Simulation summary

Task: estimate the r²SCAN+U result for Ni2Zr7O16 (#141).
Answer: conventional cell volume 1081 Å³ and number of formula units Z 4

Task: estimate the MS-PBEl result for NiAuCu2In8 (#139).
Answer: cell volume 505.7 Å³ and number of formula units Z 2